DFT results

[r²SCAN, harmonic, at constant volume] Ga₅RhTi₆ in Immm: harmonic phonon specific heat Cph at 298 K using the r2SCAN functional = 278 J/(mol K)
[r²SCAN, quasi-harmonic to first order, at constant pressure, with the electrons' part, if any] pyroxene CaGe₂O₆Zn: heat capacity at constant pressure at 300 K (r2SCAN) = 190 J/(mol K)